r²SCAN+rVV10 predicts that monoclinic PaCaCs₂Se₄ [P2/m] has a unit-cell volume (Z = 1) of 267.0 Å³.
PBE+D3 gives orthorhombic ZnHoCsTe₃ [Cmcm] a unit cell volume of 835.4 Å³, a number of atoms in the cell of 24 and a volume per atom of 34.81 Å³.
HSE06 gives orthorhombic CuBa₂O₃ [Immm] a unit cell volume of 203.8 Å³ and a number of formula units Z of 2.
r2SCAN gives Ce2SbN [R-3m] a cell volume V (hexagonal axes, 12 atoms) of 283.1 Å³.